{"compound": "tin(II) sulfide", "space_group": "P213", "system": "gap: own, wavelength: 589, thickness: 500", "experiment": "SnS (orthorhombic): refractive index = 3.6 (single crystal, infrared, extrapolated to zero wavelength, excluding lattice and free-carrier parts, infrared reflection)", "method": "r2SCAN with independent particles and r2SCAN's gap, at long wavelengths", "long-wavelength refractive index (IPA)": 3.03, "zero-frequency birefringence at the independent-particle level": 0.000}